r2SCAN+rVV10 run on Sr2CaCd2Sb2F4 (I4/mmm) finished: bulk modulus = 57 GPa
DFT (r2SCAN) run on β-K2SO4-type dibarium silicate finished: bulk modulus = 80 GPa
DFT (r2SCAN) run on La2PdSn4 (Amm2) finished: bulk modulus = 65 GPa
DFT (r2SCAN) run on La6GaAl (I4/mmm) finished: bulk modulus = 34 GPa
DFT (r2SCAN) run on TaMnPt6 (P4/mmm) finished: bulk modulus = 254 GPa
r2SCAN+rVV10 run on Hg3AsSe4Br (P63mc) finished: bulk modulus = 31 GPa
DFT (r2SCAN) run on CaCu5-type ThNi5 finished: bulk modulus = 173 GPa
DFT (PBEsol) run on Zr2InC MAX phase (P63/mmc) finished: bulk modulus = 129 GPa [lab value: bulk modulus 127 GPa (MAX phase)]
DFT (r2SCAN) run on Zr4CoPt (I422) finished: bulk modulus = 124 GPa
DFT (r2SCAN) run on SrMnRuP2 (I-4m2) (remark: not the ground state; doubtful: it relaxed to a cell whose proportions differ from the given one's by over 8%) finished: bulk modulus = 85 GPa
DFT (r2SCAN) run on Ca2Ir3Ga5 (Ibam) finished: bulk modulus = 120 GPa
r2SCAN+U run on CuNiGe2O6 (C2/c) finished: bulk modulus = 123 GPa